Calculated properties

NaCl-type GdS by PBE → ρ 7.13 g/cm^3, energy relative to the most stable decomposition products -272 meV/atom, cohesive energy E_c 5.47 eV/atom, density of states at the Fermi level 0.70 per eV per atom; vs experiment: density 7.26 g/cm³ (cubic), cohesive energy 266 kcal/mol, or 5.77 eV per atom (mass spectrometry)
Hf2ScS4 (Cmmm) by PBEsol → ρ 6.81 g/cm^3, density of states at the Fermi level 0.37 per eV per atom
α-Zn2BaAs2 (Pnma) by r2SCAN → ρ 5.99 g/cm^3, cohesive energy E_c 2.98 eV/atom
K2B12H3I9 (R3) by r2SCAN → ρ 3.21 g/cm^3, energy relative to the most stable decomposition products -14 meV/atom, cohesive energy E_c 4.10 eV/atom